crystal, space group, case, functional, remark, result, measured
tetragonal calcium silver germanide CaAg2Ge2, "I4/mmm, no. 139", -, DFT (r2SCAN), -, ΔE_hull 15 meV/atom; cohesive energy 3.44 eV atom⁻¹; total density of states (TDOS) at EF 0.27 per eV per atom; bare Sommerfeld coefficient 3.15 mJ/(mol K²); crystal density 6.54 g/cm^3, -
rhombohedral bismuth manganese tin oxide Bi2MnSnO6, "R3, no. 146", -, r²SCAN+U, -, S_vib(50 K) 27 J/(mol K); S_vib(100 K) 77 J/(mol K); S_vib(200 K) 173 J/(mol K); S_vib(298 K) 249 J/(mol K); S_vib(600 K) 406 J/(mol K); S_vib(1000 K) 530 J/(mol K), -
La3YP4, Cmmm, -, r²SCAN+rVV10, -, ΔE_hull 21 meV/atom; cohesive energy 5.72 eV atom⁻¹; total density of states (TDOS) at EF 0.03 per eV per atom; bare Sommerfeld coefficient 0.64 mJ/(mol K²); crystal density 4.94 g/cm^3, -
tetragonal calcium palladium indium germanide Ca2Pd5InGe2, "P4/mbm, no. 127", -, DFT (r2SCAN), -, ΔE_hull 71 meV/atom; cohesive energy 4.16 eV atom⁻¹; total density of states (TDOS) at EF 0.38 per eV per atom; bare Sommerfeld coefficient 8.9 mJ/(mol K²); crystal density 7.89 g/cm^3, -
tetragonal MgLa2NiIn intermetallic, "P4/mmm, no. 123", -, PBEsol+DMFT, -, electronic specific heat coefficient Cel/T 10.195 mJ/(mol K²), -
trigonal Mn4Fe2Ga3 intermetallic, "P-3m1, no. 164", -, DFT (r2SCAN), -, ΔE_hull 52 meV/atom; cohesive energy 3.55 eV atom⁻¹; total density of states (TDOS) at EF 0.57 per eV per atom; bare Sommerfeld coefficient 12.06 mJ/(mol K²); crystal density 7.34 g/cm^3, -
tetragonal scandium cobalt arsenide ScCo2As2, "P4/nmm, no. 129", -, DFT (r2SCAN), -, ΔE_hull 166 meV/atom; cohesive energy 4.40 eV atom⁻¹; total density of states (TDOS) at EF 0.49 per eV per atom; bare Sommerfeld coefficient 5.80 mJ/(mol K²); crystal density 7.11 g/cm^3, -
monoclinic GaAlO3, "C2/m, no. 12", -, DFT (r2SCAN), -, equilibrium volume at 300 K 9.93 A^3/atom; theoretical density at a temperature of 300 K 4.84 g/cm^3; static bulk modulus 192 GPa; modulus of hydrostatic compression at a temperature of 0 K 188 GPa; modulus of hydrostatic compression at a temperature of 300 K 187 GPa; constant-pressure heat capacity at 300 K 86.0 J/(mol K), -
cubic iron monosilicide (FeSi), "Pm-3m, no. 221", -, DFT (r2SCAN), -, αV/3 (300 K) 8.654 ppm/°C; Gruneisen gamma at 300 K 2.053; heat capacity Cp at 300 K 42.18 J/(mol K); S(298.15 K) 36.64 J/(mol K), "FeSi (P213): linear thermal expansion coefficient = 12.7 10⁻⁶/K (293 to 1343 K), heat capacity = 11.4 cal/(mol K) (298 K), standard entropy = 11 cal/(mol K) (298 K)"
rhombohedral barium yttrium manganese oxide Ba4YMn3O12, "R-3m, no. 166", -, r²SCAN+U, -, S_vib(50 K) 46 J/(mol K); S_vib(100 K) 144 J/(mol K); S_vib(200 K) 328 J/(mol K); S_vib(298 K) 478 J/(mol K); S_vib(600 K) 788 J/(mol K); S_vib(1000 K) 1032 J/(mol K), -
CrP4, -, "(001) film, about 11 Å thick, with Sb for the outermost P", PBEsol+DMFT, -, electronic specific heat coefficient Cel/T 10.335 mJ/(mol K²), -
Hf5Zr4, P63/mcm, -, "r²SCAN, harmonic", -, r2SCAN first phonon gap ω_top/ω_bottom (no gap = 1) 1; r2SCAN zero-point vibrational energy 22.5 meV/atom; r²SCAN-calculated S_vib at 298 K 363.6 J/(mol K), -
trigonal NiCu5 intermetallic, "P-3m1, no. 164", "(10-10) surface plane, slab thickness = 6.5 Å", PBEsol+DMFT, -, electronic specific heat coefficient Cel/T 13.782 mJ/(mol K²), -
cubic ordered Hg0.25Cd0.75Te, "P-43m, no. 215", -, first-order quasi-harmonic phonons in HSE06 (with r²SCAN's k-mesh correction), -, "αL (directional avg., 300 K, HSE06) 7.3 ppm/°C; linear expansion coefficient α averaged over 300–1000 K with the HSE06 hybrid functional 7.5 ppm/°C; mode-averaged Gruneisen parameter ⟨γ⟩ from HSE06 at T = 300 K 0.75; isochoric temperature derivative of pressure at 300 K from the HSE06 hybrid functional 0.86 MPa/K; HSE06 bulk modulus (Reuss average) at 300 K 38.7 GPa; HSE06 isobaric heat capacity at 300 K 49.0 J/(mol K)", -
57Al2O3–43B2O3 glass (mol%), -, -, r²SCAN+rVV10, a learned potential made the glass, S_vib(300 K) 1.54 k_B per atom; zero-point energy 108 meV/atom, -
tetragonal rubidium monouranate (Rb2UO4), "I4/mmm, no. 139", -, DFT (r2SCAN), -, constant-volume heat capacity at 50 K 50.4 J/(mol K); constant-volume heat capacity at 100 K 93.8 J/(mol K); constant-volume heat capacity at 200 K 134.4 J/(mol K); constant-volume heat capacity at 298 K 151.2 J/(mol K); constant-volume heat capacity at 600 K 167.3 J/(mol K); constant-volume heat capacity at 1000 K 172.2 J/(mol K), -
cubic zirconium ruthenium cobalt germanide ZrRuCoGe, "F-43m, no. 216", -, PBEsol+DMFT, -, electronic specific heat coefficient Cel/T 23.528 mJ/(mol K²), -
hexagonal barium dibromide (BaBr2), "P-62m, no. 189", -, r²SCAN+rVV10, -, S_vib(50 K) 30.0 J/(mol K); S_vib(100 K) 68.7 J/(mol K); S_vib(200 K) 116.7 J/(mol K); S_vib(298 K) 145.8 J/(mol K); S_vib(600 K) 197.7 J/(mol K); S_vib(1000 K) 235.8 J/(mol K), "BaBr2 (C23, Pnma): standard entropy = 148.5 J/(mol K) (298 K)"
tetragonal Mn4NiIrAl2 intermetallic, "P-4m2, no. 115", -, DFT (r2SCAN), -, ΔE_hull 18 meV/atom; cohesive energy 4.42 eV atom⁻¹; total density of states (TDOS) at EF 0.45 per eV per atom; bare Sommerfeld coefficient 8.40 mJ/(mol K²); crystal density 8.16 g/cm^3; spin-orbit-corrected formation energy per atom -0.428 eV atom⁻¹, -
monoclinic TiPt3S3Te4Se, "Cm, no. 8", -, PBEsol+DMFT, -, electronic specific heat coefficient Cel/T 6.05 mJ/(mol K²), -
orthorhombic titanium platinum carbide Ti4PtC2, "Cmcm, no. 63", -, DFT (r2SCAN), -, ΔE_hull 54 meV/atom; cohesive energy 6.57 eV atom⁻¹; total density of states (TDOS) at EF 0.45 per eV per atom; bare Sommerfeld coefficient 7.42 mJ/(mol K²); crystal density 7.45 g/cm^3; spin-orbit-corrected formation energy per atom -0.908 eV atom⁻¹, -
hexagonal rubidium scandium oxide RbScO2, "P63/mmc, no. 194", -, DFT (r2SCAN), -, constant-volume heat capacity at 50 K 14.4 J/(mol K); constant-volume heat capacity at 100 K 38.0 J/(mol K); constant-volume heat capacity at 200 K 70.0 J/(mol K); constant-volume heat capacity at 298 K 83.6 J/(mol K); constant-volume heat capacity at 600 K 95.2 J/(mol K); constant-volume heat capacity at 1000 K 98.0 J/(mol K), -
V6FeSn, Pm-3, "double counting: fixed, bands: r2scan, kelvin: 600", r²SCAN+DMFT at 600 K with a fixed double counting, -, "minimum of the magnetic-ion character at the VBM and at the CBM (DMFT, 0 if gapless or if the gap is set by a wide band) 0.00 %; electronic heat capacity coefficient by DMFT 24.8 mJ/(mol K²)", -
tetragonal TaPd3Zn2 intermetallic, "P4/mmm, no. 123", -, DFT (r2SCAN), -, ΔE_hull 27 meV/atom; cohesive energy 4.36 eV atom⁻¹; total density of states (TDOS) at EF 0.37 per eV per atom; bare Sommerfeld coefficient 5.22 mJ/(mol K²); crystal density 11.94 g/cm^3; spin-orbit-corrected formation energy per atom -0.491 eV atom⁻¹, -